Computed values

| formula | space group | functional | remark | result |
|---|---|---|---|---|
| Mo2Nb2S5Se | #6 | GFN1-xTB (tight binding) | - | cell volume 174.2 Å³; number of formula units Z 1 |
| fluorite-type AuGa2 | - | DFT (PBEsol) | - | cell volume (12 atoms) 225.2 Å³; volume per atom 18.77 Å³ |
| CoGaAl | Cmcm | DFT (r2SCAN) | - | cell volume (36 atoms) 494.3 Å³ |
| AgAlTe2 (silver aluminum ditelluride) | #115 | DFT (r2SCAN) | - | cell volume 122.8 Å³; number of atoms in the cell 4 |
| C12H36Br2P4Tc | #121 | rVV10 | - | cell volume 1053 Å³; number of atoms in the cell 110 |
| EuPdSb | Pnma | DFT (PBE) | - | cell volume (Z = 4) 287.9 Å³; volume per atom 23.99 Å³ |
| HfTiS4 | P3m1 | rev-vdW-DF2 | - | cell volume 124.9 Å³; number of atoms in the cell 6; volume per atom 20.82 Å³ |
| Ni3P | I-4 | PBE0 | - | cell volume (Z = 8) 337.0 Å³ |
| Ba3SnCl8 | I4/mmm | r2SCAN+rVV10 | - | cell volume 740.9 Å³; number of formula units Z 2 |
| Th2Cd3Sn3 | Pmmm | DFT (r2SCAN) | - | cell volume (Z = 1) 208.2 Å³; volume per atom 26.02 Å³ |
| I12MnW2Zr | #10 | r2SCAN+U+rVV10 | - | cell volume 606.1 Å³; number of formula units Z 1 |
| Ag2Al2Se3S | C2 | DFT-LDA | - | cell volume 357.7 Å³; number of atoms in the cell 16; volume per atom 22.35 Å³ |
| As4BrCa8ClI2 | #10 | DFT (PBEsol) | doubtful: it relaxed to a cell whose proportions differ from the given one's by over 8% | cell volume 450.7 Å³; number of formula units Z 1; volume per atom 28.17 Å³ |
| Mg2Pd | #225 | rev-vdW-DF2 | - | cell volume 247.2 Å³; number of formula units Z 4; volume per atom 20.60 Å³ |
| RaSnCl6 | R-3 | PET-MAD-S 1.6 (machine-learned potential) | - | cell volume (hexagonal axes) 664.4 Å³; number of formula units Z 3 |
| Cu4FeGaRh4O11 | P3m1 | r2SCAN+U | - | cell volume 241.7 Å³; number of atoms in the cell 21 |
| Fe5Ni | Cmmm | DFT (PBE) | - | cell volume (Z = 2) 141.4 Å³ |
| Al3As3InSb | #156 | PET-MAD-S 1.6 (machine-learned potential) | - | cell volume 206.7 Å³; number of formula units Z 1; volume per atom 25.84 Å³ |
| CuF6Mn2 | #14 | DFT (r2SCAN) | - | cell volume 222.1 Å³; number of atoms in the cell 18 |
| TaVN2 | Pmm2 | optPBE-vdW | - | cell volume (Z = 1) 39.85 Å³; volume per atom 9.963 Å³ |
| monoclinic ZrO2 | P21/c | PET-OMat-S (machine-learned potential) | - | cell volume (Z = 4) 144.5 Å³ |
| La3LuO6 | #156 | MACE-MPA-0 (machine-learned potential) | - | cell volume (Z = 1) 155.6 Å³ |
| Ba2In2O5 (barium indium oxide) | #123 | DFT (PBEsol) | - | cell volume 146.0 Å³; number of atoms in the cell 9 |
| BiCdClO2 | #11 | r2SCAN+D4 | - | cell volume (10 atoms) 186.8 Å³ |